With r2SCAN meta-GGA, we obtain for amorphous Ni0.54Zr0.19N0.27 (remark: a learned potential made the glass; the alloy has partly unmixed) a Kubo-Greenwood resistivity at 300 K of 261 μΩ cm.

With r2SCAN meta-GGA, we obtain for amorphous Mo0.5Ni0.5 (remark: a learned potential made the glass; some cells are partly ordered) a Kubo-Greenwood resistivity at 300 K of 116 μΩ cm.

With r2SCAN meta-GGA, we obtain for amorphous Zr31Cu27Mo26N16 (remark: a learned potential made the glass) a Kubo-Greenwood resistivity at 300 K of 185 μΩ cm.